Calculated properties

compound	space group	system	method	remark	result
antiperovskite PbSc3B	-	p-type conduction	r2SCAN + spin-orbit coupling	The undoped crystal's own electrons and holes change the coefficient by 10 μV/K or more up to 10²¹ per cm³ at 300 K, up to 10²¹ at 600 K and up to 10²¹ at 900 K, and the second set's often at heavier doping and lower temperature too. Those values hang on the overlap, and on giving electrons and holes the same relaxation time. r2SCAN can close a real gap. HSE06 gives these bands no gap	Seebeck coefficient at 600 K (doping 1e+18 per cm³) 39 μV/K; Seebeck coefficient at 600 K (doping 1e+19 per cm³) 40 μV/K; Seebeck coefficient at 600 K (doping 1e+20 per cm³) 44 μV/K; Seebeck coefficient at 600 K (doping 1e+21 per cm³) 57 μV/K
tetragonal In2Ba3O5Se	P4/mmm	p-type conduction	r2SCAN + spin-orbit coupling	The undoped crystal's own electrons and holes change the coefficient by 10 μV/K or more up to 10¹⁹ per cm³ at 900 K, and the second set's often at heavier doping and lower temperature too. Those values hang on the gap, and on giving electrons and holes the same relaxation time. r2SCAN usually makes a gap too narrow. HSE06 gives these bands a gap of 1.31 eV	Seebeck coefficient at 600 K (doping 1e+18 per cm³) 626 μV/K; Seebeck coefficient at 600 K (doping 1e+19 per cm³) 431 μV/K; Seebeck coefficient at 600 K (doping 1e+20 per cm³) 241 μV/K; Seebeck coefficient at 600 K (doping 1e+21 per cm³) 109 μV/K
orthorhombic BiSbS3	Pnma	conduction-band electrons	r2SCAN + spin-orbit coupling	The undoped crystal's own electrons and holes change the coefficient by 10 μV/K or more up to 10¹⁸ per cm³ at 900 K, and the second set's often at heavier doping and lower temperature too. Those values hang on the gap, and on giving electrons and holes the same relaxation time. r2SCAN usually makes a gap too narrow. HSE06 gives these bands a gap of 1.39 eV	Seebeck coefficient at 600 K (doping 1e+18 per cm³) -567 μV/K; Seebeck coefficient at 600 K (doping 1e+19 per cm³) -370 μV/K; Seebeck coefficient at 600 K (doping 1e+20 per cm³) -180 μV/K; Seebeck coefficient at 600 K (doping 1e+21 per cm³) -31 μV/K
monoclinic In2Se5	Cc	conduction-band electrons	HSE06 + spin-orbit coupling	-	Seebeck coefficient at 600 K (doping 1e+18 per cm³) -450 μV/K; Seebeck coefficient at 600 K (doping 1e+19 per cm³) -259 μV/K; Seebeck coefficient at 600 K (doping 1e+20 per cm³) -108 μV/K; Seebeck coefficient at 600 K (doping 1e+21 per cm³) -61 μV/K
cubic Rb2Se	-	conduction-band electrons	HSE06 + spin-orbit coupling	-	Seebeck coefficient at 600 K (doping 1e+18 per cm³) -440 μV/K; Seebeck coefficient at 600 K (doping 1e+19 per cm³) -247 μV/K; Seebeck coefficient at 600 K (doping 1e+20 per cm³) -89 μV/K
wurtzite ZnTe	-	p-type conduction	r2SCAN + spin-orbit coupling	-	Seebeck coefficient at 600 K (doping 1e+18 per cm³) 535 μV/K; Seebeck coefficient at 600 K (doping 1e+19 per cm³) 342 μV/K; Seebeck coefficient at 600 K (doping 1e+20 per cm³) 172 μV/K; Seebeck coefficient at 600 K (doping 1e+21 per cm³) 53 μV/K
Ba5BiSbO2	P4/mmm	electrons	HSE06 + spin-orbit coupling	-	Seebeck coefficient at 600 K (doping 1e+18 per cm³) -419 μV/K; Seebeck coefficient at 600 K (doping 1e+19 per cm³) -235 μV/K; Seebeck coefficient at 600 K (doping 1e+20 per cm³) -89 μV/K
triclinic C4H12F2Ga2N2O8P2	P-1	conduction-band electrons	HSE06 + spin-orbit coupling	-	Seebeck coefficient at 600 K (doping 1e+18 per cm³) -542 μV/K; Seebeck coefficient at 600 K (doping 1e+19 per cm³) -345 μV/K; Seebeck coefficient at 600 K (doping 1e+20 per cm³) -162 μV/K; Seebeck coefficient at 600 K (doping 1e+21 per cm³) -40 μV/K
hexagonal Rh3YSi2	P6/mmm	conduction-band electrons	r2SCAN + spin-orbit coupling	The undoped crystal's own electrons and holes change the coefficient by 10 μV/K or more up to 10²¹ per cm³ at 300 K, up to 10²¹ at 600 K and up to 10²¹ at 900 K, and the second set's often at heavier doping and lower temperature too. Those values hang on the overlap, and on giving electrons and holes the same relaxation time. HSE06 gives these bands no gap	Seebeck coefficient at 600 K (doping 1e+18 per cm³) -6 μV/K; Seebeck coefficient at 600 K (doping 1e+19 per cm³) -6 μV/K; Seebeck coefficient at 600 K (doping 1e+20 per cm³) -6 μV/K; Seebeck coefficient at 600 K (doping 1e+21 per cm³) -8 μV/K
monoclinic PdLa4O7	C2/m	p-type conduction	HSE06 + spin-orbit coupling	-	Seebeck coefficient at 600 K (doping 1e+18 per cm³) 745 μV/K; Seebeck coefficient at 600 K (doping 1e+19 per cm³) 547 μV/K; Seebeck coefficient at 600 K (doping 1e+20 per cm³) 348 μV/K; Seebeck coefficient at 600 K (doping 1e+21 per cm³) 151 μV/K
Y4C7	P21/c	electrons	r2SCAN + spin-orbit coupling	The undoped crystal's own electrons and holes change the coefficient by 10 μV/K or more up to 10¹⁹ per cm³ at 300 K, up to 10¹⁹ at 600 K and up to 10²⁰ at 900 K, and the second set's often at heavier doping and lower temperature too. Those values hang on the gap, and on giving electrons and holes the same relaxation time. r2SCAN usually makes a gap too narrow. HSE06 gives these bands a gap of 0.33 eV	Seebeck coefficient at 600 K (doping 1e+18 per cm³) -49 μV/K; Seebeck coefficient at 600 K (doping 1e+19 per cm³) -91 μV/K; Seebeck coefficient at 600 K (doping 1e+20 per cm³) -108 μV/K
tetragonal Zr3Sr4O10	I4/mmm	p-type conduction	r2SCAN + spin-orbit coupling	-	Seebeck coefficient at 600 K (doping 1e+18 per cm³) 770 μV/K; Seebeck coefficient at 600 K (doping 1e+19 per cm³) 572 μV/K; Seebeck coefficient at 600 K (doping 1e+20 per cm³) 376 μV/K; Seebeck coefficient at 600 K (doping 1e+21 per cm³) 193 μV/K
orthorhombic Sn4CaTe5	Immm	conduction-band electrons	r2SCAN + spin-orbit coupling	The undoped crystal's own electrons and holes change the coefficient by 10 μV/K or more up to 10¹⁸ per cm³ at 600 K and up to 10¹⁹ at 900 K, and the second set's often at heavier doping and lower temperature too. Those values, of which some even have their sign reversed, hang on the gap, and on giving electrons and holes the same relaxation time. r2SCAN usually makes a gap too narrow. HSE06 gives these bands a gap of 0.40 eV	Seebeck coefficient at 600 K (doping 1e+18 per cm³) -212 μV/K; Seebeck coefficient at 600 K (doping 1e+19 per cm³) -316 μV/K; Seebeck coefficient at 600 K (doping 1e+20 per cm³) -172 μV/K; Seebeck coefficient at 600 K (doping 1e+21 per cm³) -88 μV/K
hexagonal AuCaAs	P63/mmc	p-type conduction	r2SCAN + spin-orbit coupling	The undoped crystal's own electrons and holes change the coefficient by 10 μV/K or more up to 10²⁰ per cm³ at 300 K, up to 10²⁰ at 600 K and up to 10²⁰ at 900 K, and the second set's often at heavier doping and lower temperature too. Those values hang on the overlap, and on giving electrons and holes the same relaxation time. r2SCAN can close a real gap	Seebeck coefficient at 600 K (doping 1e+18 per cm³) 17 μV/K; Seebeck coefficient at 600 K (doping 1e+19 per cm³) 20 μV/K; Seebeck coefficient at 600 K (doping 1e+20 per cm³) 29 μV/K; Seebeck coefficient at 600 K (doping 1e+21 per cm³) 29 μV/K
orthorhombic Au2O3	Fdd2	p-type conduction	r2SCAN + spin-orbit coupling	The undoped crystal's own electrons and holes change the coefficient by 10 μV/K or more up to 10¹⁸ per cm³ at 900 K, and the second set's often at heavier doping and lower temperature too. Those values hang on the gap, and on giving electrons and holes the same relaxation time. r2SCAN usually makes a gap too narrow. HSE06 gives these bands a gap of 2.47 eV	Seebeck coefficient at 600 K (doping 1e+18 per cm³) 775 μV/K; Seebeck coefficient at 600 K (doping 1e+19 per cm³) 576 μV/K; Seebeck coefficient at 600 K (doping 1e+20 per cm³) 379 μV/K; Seebeck coefficient at 600 K (doping 1e+21 per cm³) 187 μV/K
ZnInAsSe	R3m	holes	HSE06 + spin-orbit coupling	-	Seebeck coefficient at 600 K (doping 1e+18 per cm³) 493 μV/K; Seebeck coefficient at 600 K (doping 1e+19 per cm³) 303 μV/K; Seebeck coefficient at 600 K (doping 1e+20 per cm³) 154 μV/K; Seebeck coefficient at 600 K (doping 1e+21 per cm³) 62 μV/K
rhombohedral InTlS2	R-3m	conduction-band electrons	HSE06 + spin-orbit coupling	-	Seebeck coefficient at 600 K (doping 1e+18 per cm³) -591 μV/K; Seebeck coefficient at 600 K (doping 1e+19 per cm³) -394 μV/K; Seebeck coefficient at 600 K (doping 1e+20 per cm³) -204 μV/K; Seebeck coefficient at 600 K (doping 1e+21 per cm³) -61 μV/K
MgAgAs-type PbAuY	-	p-type conduction	r2SCAN + spin-orbit coupling	The undoped crystal's own electrons and holes change the coefficient by 10 μV/K or more up to 10²⁰ per cm³ at 300 K, up to 10²⁰ at 600 K and up to 10²⁰ at 900 K, and the second set's often at heavier doping and lower temperature too. Those values, of which some even have their sign reversed, hang on the overlap, and on giving electrons and holes the same relaxation time. r2SCAN can close a real gap. HSE06 gives these bands no gap	Seebeck coefficient at 600 K (doping 1e+18 per cm³) -38 μV/K; Seebeck coefficient at 600 K (doping 1e+19 per cm³) -33 μV/K; Seebeck coefficient at 600 K (doping 1e+20 per cm³) 13 μV/K; Seebeck coefficient at 600 K (doping 1e+21 per cm³) 41 μV/K
monoclinic PtP2O7	P21/c	p-type conduction	HSE06 + spin-orbit coupling	-	Seebeck coefficient at 600 K (doping 1e+18 per cm³) 712 μV/K; Seebeck coefficient at 600 K (doping 1e+19 per cm³) 514 μV/K; Seebeck coefficient at 600 K (doping 1e+20 per cm³) 316 μV/K; Seebeck coefficient at 600 K (doping 1e+21 per cm³) 121 μV/K